{"formula": "a-Si₀.₃₇Te₀.₆₃", "xc": "r²SCAN+rVV10", "remark": "a learned potential made the glass; this method failed its lab check; its conductivities tend to be low", "Allen–Feldman thermal conductivity κAF at T = 600 K [W m-1 K-1]": 0.125}
{"formula": "monoclinic Sn₂TeS₃", "sg": "C2/m, No. 12", "case": "Al substituting for Sn (AlSn), most favourable growth environment for this defect, position 4i, (x, y, z) = (0.25, 0, 0.5)", "xc": "r²SCAN+rVV10 with HSE06 band edges", "ΔHf (EF = E_VBM + Eg/2) [eV]": 1.00}
{"formula": "cubic Rb₄KPu₃O₁₂", "sg": "Im3̄m, No. 229", "xc": "r2SCAN", "ρ [g/cm³]": 6.49}
{"formula": "Cu2AgAl3", "sg": "P4/mmm", "xc": "EAM (force field)", "remark": "doubtful: it relaxed to a cell whose proportions differ from the given one's by over 8%", "bulk modulus B [GPa]": 106}
{"formula": "monoclinic Au₂ZrTe₃", "sg": "C2/m, No. 12", "xc": "r²SCAN+rVV10", "Pugh's ratio B/G": 2.36, "compressional wave velocity [km/s]": 2.91, "transverse sound velocity [km/s]": 1.51, "average speed of sound [km/s]": 1.69, "Debye temperature (ΘD) [K]": 168, "lower limit of lattice thermal conductivity [W m-1 K-1]": 0.37}
{"formula": "amorphous Ge14As8Te78", "xc": "r²SCAN+rVV10", "remark": "a learned potential made the glass", "mass density [g/cm³]": 5.44}
{"formula": "CaCu5-type ThIr₅", "xc": "r2SCAN", "remark": "metallic, and in good metals electrons carry most of the heat", "Pugh's ratio B/G": 2.55, "compressional wave velocity [km/s]": 4.64, "transverse sound velocity [km/s]": 2.36, "average speed of sound [km/s]": 2.64, "Debye temperature (ΘD) [K]": 302, "lower limit of lattice thermal conductivity [W m-1 K-1]": 0.77}
{"formula": "orthorhombic V₅Cr₅P₆", "sg": "Amm2, No. 38", "xc": "r2SCAN", "heat of formation [eV atom⁻¹]": -0.6}
{"formula": "titanite-type CaAlTaO₅", "case": "electrons", "xc": "HSE06+SOC", "max. power factor/τ (T = 300 K) [×10¹⁰ W/(m K² s)]": 15, "max. power factor/τ (T = 600 K) [×10¹⁰ W/(m K² s)]": 38, "max. power factor/τ (T = 900 K) [×10¹⁰ W/(m K² s)]": 58}
{"formula": "triclinic P₂S₇", "sg": "P1̄, No. 2", "xc": "r²SCAN+rVV10", "average Bader charge of P [e]": 1.61, "average Bader charge of S [e]": -0.46}
{"formula": "Pnma SrRuO3(010) on I-4 Hg2GeSe4(001)", "xc": "r²SCAN+rVV10", "remark": "this method failed a lab check: work of separation", "interface separation energy [J m⁻²]": 1.12}
{"formula": "tetragonal ScHf₄Fe₅", "sg": "P4/mmm, No. 123", "xc": "MS-B86bl", "cell volume per atom [Å³ per atom]": 15}
{"formula": "cubic TiFe₄Zn", "sg": "F4̄3m, No. 216", "case": "(110) in-plane biaxial strain of +1.6%", "xc": "mBEEF", "remark": "doubtful", "computed VBM–CBM gap [eV]": 0.0}
{"formula": "CuAu-ordered InGaP₂", "case": "+1% uniaxial strain parallel to [001]", "experiment": "unstrained Ga0.5In0.5P (alloy, F-43m): band gap 1.98 eV", "xc": "HSE06", "computed lowest direct bandgap [eV]": 1.765}
{"formula": "rhombohedral ZnRhF₆(101̄0)", "sg": "R3̄, No. 148", "case": "t_film = 4.3 Å", "xc": "PBEsol", "work function Φ [eV]": 8.5}
{"formula": "rhombohedral LiCa₃OsO₆", "sg": "R3̄c, No. 167", "xc": "r²SCAN+D3", "remark": "in its own antiferromagnetic order", "total magnetic moment per atom [μ_B/atom]": 0.0}
{"formula": "hexagonal Rh₆Sn₃B₂Bi₂", "sg": "P6̄2m, No. 189", "xc": "r2SCAN", "mean Rh Bader volume [Å3]": 17.0, "mean Sn Bader volume [Å3]": 18.5, "mean B Bader volume [Å3]": 7.0, "mean Bi Bader volume [Å3]": 23.8}
{"formula": "cubic TiMoFe₄(100)", "sg": "F4̄3m, No. 216", "xc": "r2SCAN", "surface energy [J m⁻²]": 2.7}
{"formula": "HoAl3", "sg": "Pm-3m", "case": "(110) surface, ending in half a plane of Al over HoAl", "xc": "r2SCAN", "vertical relaxation of surface aluminum (negative towards the centre of the slab) [Å]": -0.22}
{"formula": "orthorhombic Y₄ZnTe₃", "sg": "Cmmm, No. 65", "xc": "PBEsol+SOC", "high-energy cut-off of the phonon spectrum [meV]": 24}
{"formula": "CdGeP₂ chalcopyrite", "case": "based on the r2SCAN crystal structure", "experiment": "band gap 1.72 eV (chalcopyrite)", "xc": "GLLB-SC", "computed minimum direct energy gap [eV]": 1.58}
{"formula": "half-Heusler TaRuSb (110) deposited on cubic ZnS (110)", "xc": "r²SCAN+rVV10", "interface separation energy [J m⁻²]": 1.49, "minimum atom–atom distance between film and substrate [Å]": 2.43, "interfacial dipole [eV]": -0.840}
{"formula": "monoclinic Fe₇Al₈", "sg": "C2/m, No. 12", "xc": "r2SCAN", "remark": "the magnetic order is undecided", "maximum local moment m_max [μ_B]": 2.41, "net magnetization [T]": 0.86, "spin polarization ratio at the Fermi energy (absolute value) [%]": 7, "magnetic energy difference ΔE = E_other − EFM (lowest-energy other order) [meV per magnetic atom]": 1}
{"formula": "ReIr3", "sg": "P63/mmc", "xc": "TPSS", "heat of formation [eV atom⁻¹]": -0.1}
{"formula": "orthorhombic IrGa₂Al", "sg": "Cmcm, No. 63", "xc": "r2SCAN", "spectral position of the reflectivity minimum [nm]": 650, "reflectivity at the dip wavelength [%]": 44}
{"formula": "monoclinic Tl₂Mn₂ZrS₄", "sg": "C2/m, No. 12", "xc": "r2SCAN", "heat of formation [eV atom⁻¹]": -1.0}
{"formula": "cubic NiAl (110) deposited on rhombohedral PdCoO₂ (011̄2)", "xc": "r²SCAN+rVV10", "interface separation energy [J m⁻²]": 2.51, "minimum atom–atom distance between film and substrate [Å]": 1.81, "CPD [eV]": -0.16}
{"formula": "MgCaS2", "sg": "R-3m", "xc": "DD-PBE0", "computed lowest direct bandgap [eV]": 5.050}
{"formula": "triclinic Tl(H₂S)(SH)", "sg": "P1̄, No. 2", "xc": "r²SCAN+rVV10", "electron effective mass along a direction 18° from [101] [mₑ]": 0.56, "electron effective mass along a direction 15° from [111̄] [mₑ]": 0.67, "electron effective mass along a direction 21° from [11̄0] [mₑ]": 1.2}
{"formula": "AlAsSb (Sb fraction 0.875)/InGaAs (In fraction 0.8125) heterojunction (substrate: InP(001))", "xc": "HSE06+SOC", "conduction-band edge of In₀.₈₁₂₅Ga₀.₁₈₇₅As above that of AlAs₀.₁₂₅Sb₀.₈₇₅ [eV]": -1.021, "valence-band edge of AlAs₀.₁₂₅Sb₀.₈₇₅ above that of In₀.₈₁₂₅Ga₀.₁₈₇₅As [eV]": 0.266, "computed energy gap of AlAs₀.₁₂₅Sb₀.₈₇₅ [eV]": 1.176, "computed energy gap of In₀.₈₁₂₅Ga₀.₁₈₇₅As [eV]": 0.421}
{"formula": "hexagonal Li₂Ba₂SbBi", "sg": "P6̄m2, No. 187", "xc": "r²SCAN+D4", "cell volume per atom [Å³ per atom]": 33}
{"formula": "cubic CaCu₃Fe₂Sb₂O₁₂", "sg": "Pn3̄, No. 201", "xc": "r²SCAN+U", "distance between the nearest copper and oxygen atoms [Å]": 1.97, "distance between the nearest antimony and oxygen atoms [Å]": 1.99, "distance between the nearest iron and oxygen atoms [Å]": 2.02, "distance between the nearest calcium and oxygen atoms [Å]": 2.64}